Simulation summary

Q: What does DFT (r2SCAN) give for the 155Gd Mössbauer parameters of Li₆Gd(BO₃)₃ [No. 14]?
A: The isomer shift against a source in SmPd3 (Gd) is 0.56 mm/s, the quadrupole coupling (Gd) is 4.02 mm/s, the field gradient Vzz (Gd) is 9.14 ×10²¹ V/m² and the field gradient's asymmetry (Gd) is 0.31.

Task: estimate the DFT (r2SCAN) result for the 155Gd Mössbauer parameters of Gd₃RhAl₃Ge₂ [No. 189].
Answer: isomer shift against a source in SmPd3 (Gd) 0.41 mm/s, quadrupole coupling (Gd) 1.89 mm/s, field gradient Vzz (Gd) 4.30 ×10²¹ V/m² and field gradient's asymmetry (Gd) 0.09

Task: estimate the DFT (r2SCAN) result for the 155Gd Mössbauer spectrum of LaGdIn6 [P4/mmm].
Answer: isomer shift against a source in SmPd3 (Gd) 0.60 mm/s, quadrupole coupling (Gd) -1.02 mm/s, field gradient Vzz (Gd) -2.33 ×10²¹ V/m² and field gradient's asymmetry (Gd) 0.10